Simulation summary

According to r²SCAN+D3(BJ), monoclinic MnTa₂S₆ [C2/m] (remark: other calculations of this phase find no net moment) has a total spin moment per formula unit of 1.20 μB.